Ti2W4Al3C3 (space group C2/c) was studied in r²SCAN, where its energy above the convex hull equals 90 meV atom⁻¹, its atomization energy per atom equals 6.59 eV atom⁻¹, its DOS at the Fermi level equals 0.41 per eV per atom, its bare linear specific-heat coefficient γb equals 11.5 mJ/(mol K²), its theoretical density equals 9.91 g/cm^3 and its ΔEf with SOC equals -0.339 eV atom⁻¹.
Within r²SCAN, HfZrBiP (space group P-3m1) is found to have an energy above the convex hull of 0.0 meV atom⁻¹, an atomization energy per atom of 5.45 eV atom⁻¹, a DOS at the Fermi level of 0.25 per eV per atom, a bare linear specific-heat coefficient γb of 2.32 mJ/(mol K²), a theoretical density of 9.78 g/cm^3 and a ΔEf with SOC of -1.008 eV atom⁻¹.
CrNbS5 (space group P21/m) was studied in r²SCAN+rVV10, where its energy above the convex hull equals 4 meV atom⁻¹, its atomization energy per atom equals 4.63 eV atom⁻¹, its DOS at the Fermi level equals 0.25 per eV per atom, its bare linear specific-heat coefficient γb equals 4.06 mJ/(mol K²) and its theoretical density equals 3.86 g/cm^3.
La2PdPt4Ga3 (space group P-4m2) was studied in r²SCAN, where its energy above the convex hull equals 37 meV atom⁻¹, its atomization energy per atom equals 5.33 eV atom⁻¹, its DOS at the Fermi level equals 0.39 per eV per atom, its bare linear specific-heat coefficient γb equals 9.3 mJ/(mol K²), its theoretical density equals 11.75 g/cm^3 and its ΔEf with SOC equals -0.992 eV atom⁻¹.
Within r²SCAN, YFe5Al (space group Pnma) is found to have an energy above the convex hull of 72 meV atom⁻¹, an atomization energy per atom of 4.50 eV atom⁻¹, a DOS at the Fermi level of 0.52 per eV per atom, a bare linear specific-heat coefficient γb of 8.54 mJ/(mol K²) and a theoretical density of 6.39 g/cm^3.
Within r²SCAN, Pd7Se2 (space group P21/c) is found to have an energy above the convex hull of 17 meV atom⁻¹, an atomization energy per atom of 3.92 eV atom⁻¹, a DOS at the Fermi level of 0.47 per eV per atom, a bare linear specific-heat coefficient γb of 10.08 mJ/(mol K²) and a theoretical density of 10.54 g/cm^3.
Ca3Mg4Au4 (space group Immm) was studied in r²SCAN, where its energy above the convex hull equals 13 meV atom⁻¹, its atomization energy per atom equals 3.10 eV atom⁻¹, its DOS at the Fermi level equals 0.43 per eV per atom, its bare linear specific-heat coefficient γb equals 11.1 mJ/(mol K²), its theoretical density equals 6.61 g/cm^3 and its ΔEf with SOC equals -0.677 eV atom⁻¹.
BaZn2Al4 (space group Cmmm) was studied in r²SCAN, where its energy above the convex hull equals 55 meV atom⁻¹, its atomization energy per atom equals 2.95 eV atom⁻¹, its DOS at the Fermi level equals 0.37 per eV per atom, its bare linear specific-heat coefficient γb equals 6.09 mJ/(mol K²) and its theoretical density equals 4.37 g/cm^3.
LaFe2Si2 (space group I4/mmm) was studied in r²SCAN, where its energy above the convex hull equals 26 meV atom⁻¹, its atomization energy per atom equals 5.00 eV atom⁻¹, its DOS at the Fermi level equals 0.53 per eV per atom, its bare linear specific-heat coefficient γb equals 6.30 mJ/(mol K²) and its theoretical density equals 5.94 g/cm^3.
TlAm2I6 (space group P-31m) was studied in r²SCAN+rVV10, where its energy above the convex hull equals 18 meV atom⁻¹, its atomization energy per atom equals 3.14 eV atom⁻¹, its DOS at the Fermi level equals 0.60 per eV per atom, its bare linear specific-heat coefficient γb equals 12.69 mJ/(mol K²), its theoretical density equals 5.88 g/cm^3 and its ΔEf with SOC equals -1.290 eV atom⁻¹.
Within r²SCAN, CaPd4ZnSn2 (space group R-3m) is found to have an energy above the convex hull of 61 meV atom⁻¹, an atomization energy per atom of 3.92 eV atom⁻¹, a DOS at the Fermi level of 0.37 per eV per atom, a bare linear specific-heat coefficient γb of 7.04 mJ/(mol K²), a theoretical density of 8.71 g/cm^3 and a ΔEf with SOC of -0.609 eV atom⁻¹.
Within r²SCAN, CaY3Si8 (space group P-4m2) is found to have an energy above the convex hull of 66 meV atom⁻¹, an atomization energy per atom of 4.84 eV atom⁻¹, a DOS at the Fermi level of 0.35 per eV per atom, a bare linear specific-heat coefficient γb of 9.7 mJ/(mol K²) and a theoretical density of 3.74 g/cm^3.
Within r²SCAN, HfNi4Ga3 (space group P4/mmm) is found to have an energy above the convex hull of 77 meV atom⁻¹, an atomization energy per atom of 4.62 eV atom⁻¹, a DOS at the Fermi level of 0.47 per eV per atom, a bare linear specific-heat coefficient γb of 8.80 mJ/(mol K²), a theoretical density of 10.03 g/cm^3 and a ΔEf with SOC of -0.430 eV atom⁻¹.
Sr6RhAg2 (space group P21/c) was studied in r²SCAN, where its energy above the convex hull equals 17 meV atom⁻¹, its atomization energy per atom equals 2.64 eV atom⁻¹, its DOS at the Fermi level equals 0.58 per eV per atom, its bare linear specific-heat coefficient γb equals 12.33 mJ/(mol K²) and its theoretical density equals 4.05 g/cm^3.
BaSr2Ga (space group P4/mmm) was studied in r²SCAN, where its energy above the convex hull equals 56 meV atom⁻¹, its atomization energy per atom equals 2.33 eV atom⁻¹, its DOS at the Fermi level equals 0.59 per eV per atom, its bare linear specific-heat coefficient γb equals 5.60 mJ/(mol K²) and its theoretical density equals 3.63 g/cm^3.
Within r²SCAN, Hf2Zn3Al (space group P63/mmc) is found to have an energy above the convex hull of 1 meV atom⁻¹, an atomization energy per atom of 3.82 eV atom⁻¹, a DOS at the Fermi level of 0.50 per eV per atom, a bare linear specific-heat coefficient γb of 7.02 mJ/(mol K²), a theoretical density of 9.85 g/cm^3 and a ΔEf with SOC of -0.360 eV atom⁻¹.
Mg2NiPd (space group P4/mmm) was studied in r²SCAN, where its energy above the convex hull equals 44 meV atom⁻¹, its atomization energy per atom equals 3.44 eV atom⁻¹, its DOS at the Fermi level equals 0.34 per eV per atom, its bare linear specific-heat coefficient γb equals 3.16 mJ/(mol K²) and its theoretical density equals 6.02 g/cm^3.
Within r²SCAN, Mn4Ni15Sb (space group P4/mmm) is found to have an energy above the convex hull of 10 meV atom⁻¹, an atomization energy per atom of 4.44 eV atom⁻¹, a DOS at the Fermi level of 0.48 per eV per atom, a bare linear specific-heat coefficient γb of 22.6 mJ/(mol K²), a theoretical density of 8.84 g/cm^3 and a ΔEf with SOC of -0.177 eV atom⁻¹.
Within r²SCAN, ScCu9Ga2 (space group R-3m) is found to have an energy above the convex hull of 108 meV atom⁻¹, an atomization energy per atom of 3.80 eV atom⁻¹, a DOS at the Fermi level of 0.46 per eV per atom, a bare linear specific-heat coefficient γb of 13.0 mJ/(mol K²) and a theoretical density of 7.88 g/cm^3.
MgMnPtO6 (space group P-31c) was studied in r²SCAN, where its energy above the convex hull equals 210 meV atom⁻¹, its atomization energy per atom equals 4.44 eV atom⁻¹, its DOS at the Fermi level equals 0.40 per eV per atom, its bare linear specific-heat coefficient γb equals 8.55 mJ/(mol K²), its theoretical density equals 7.00 g/cm^3 and its ΔEf with SOC equals -1.379 eV atom⁻¹.
BaCu4S4 (space group I4/m) was studied in r²SCAN, where its energy above the convex hull equals 14 meV atom⁻¹, its atomization energy per atom equals 4.03 eV atom⁻¹, its DOS at the Fermi level equals 0.53 per eV per atom, its bare linear specific-heat coefficient γb equals 11.25 mJ/(mol K²) and its theoretical density equals 5.09 g/cm^3.
CrGePO (space group P4/nmm) was studied in r²SCAN, where its energy above the convex hull equals 459 meV atom⁻¹, its atomization energy per atom equals 4.07 eV atom⁻¹, its DOS at the Fermi level equals 0.16 per eV per atom, its bare linear specific-heat coefficient γb equals 1.52 mJ/(mol K²) and its theoretical density equals 4.12 g/cm^3.
FePt12In3 (space group P4/mmm) was studied in r²SCAN, where its energy above the convex hull equals 0.0 meV atom⁻¹, its atomization energy per atom equals 5.40 eV atom⁻¹, its DOS at the Fermi level equals 0.73 per eV per atom, its bare linear specific-heat coefficient γb equals 27.4 mJ/(mol K²), its theoretical density equals 18 g/cm^3 and its ΔEf with SOC equals -0.369 eV atom⁻¹.
Y3Nb3Ru10B4 (space group Amm2) was studied in r²SCAN, where its energy above the convex hull equals 0.0 meV atom⁻¹, its atomization energy per atom equals 6.49 eV atom⁻¹, its DOS at the Fermi level equals 0.52 per eV per atom, its bare linear specific-heat coefficient γb equals 24.6 mJ/(mol K²) and its theoretical density equals 9.38 g/cm^3.